First-principles data

r²SCAN predicts that the (110) face of Mn3SnN antiperovskite (half a plane of Mn termination above MnSnN) has a Mn magnetic moment (topmost sites, within atomic spheres) of 3.45 μ_B.
r²SCAN predicts that the (111) surface of FeCoB (Fmmm) (ending in Co over B) has a Co magnetic moment (topmost sites, within atomic spheres) of 1.66 μ_B and a Fe magnetic moment (topmost sites, within atomic spheres) of 2.72 μ_B.
r2SCAN+U+rVV10 predicts that the (110) surface of CrF4 (C2/c) (ending in F over F, F, F, F and F) has a Cr magnetic moment (topmost sites, within atomic spheres) of 1.55 μ_B.
r²SCAN gives the (331) face of fluorite PuO2 (O termination above Pu) a Pu magnetic moment (topmost sites, within atomic spheres) of 3.51 μ_B.
r2SCAN+U predicts that the (100) face of tetragonal CrTiWO6 (P42nm) (3 O termination above CrTiW) has a Cr magnetic moment (topmost sites, within atomic spheres) of 2.40 μ_B and a W magnetic moment (topmost sites, within atomic spheres) of 0.35 μ_B.
r2SCAN+U gives the (001) face of trirutile Fe2TeO6 (FeO2 termination above TeO2) a Fe magnetic moment (topmost sites, within atomic spheres) of 3.78 μ_B.
r²SCAN gives the (110) face of E-phase Mg3Cr2Al18 (half a plane of MgCr termination above 2 Al) a Cr magnetic moment (topmost sites, within atomic spheres) of 3.53 μ_B.
r²SCAN predicts that the (010) face of monoclinic MnTiVSe2S2 (Cm) (MnTiVSe2S2 termination above MnTiVSe2S2) has a Mn magnetic moment (topmost sites, within atomic spheres) of 4.07 μ_B and a V magnetic moment (topmost sites, within atomic spheres) of 1.57 μ_B.
r²SCAN predicts that the (001) face of monoclinic AgCuInF6 (C2/c) (half a plane of Ag termination above F) has a Cu magnetic moment (topmost sites, within atomic spheres) of 0.77 μ_B.
r2SCAN+rVV10 predicts that the (0001) surface of Fe3GeTe2 (P63/mmc) (ending in Te over Fe) has a Fe magnetic moment (topmost sites, within atomic spheres) of 2.78 μ_B.
r²SCAN gives the (10-1) surface of Cu2O(SO4) (C2/m) (ending in O over O and Cu) a Cu magnetic moment (topmost sites, within atomic spheres) of 0.62 μ_B.